DFT results

According to r²SCAN, Ra3In4O9 (space group R-3m) has a first-neighbor distance r(In–O) of 2.13 angstrom and a first-neighbor distance r(Ra–O) of 2.78 angstrom.
At the r²SCAN level, orthorhombic BaRh₂Ge₂ (space group Fddd, orthorhombic) shows a first-neighbor distance r(Rh–Ge) of 2.42 angstrom and a first-neighbor distance r(Ba–Ge) of 3.45 angstrom.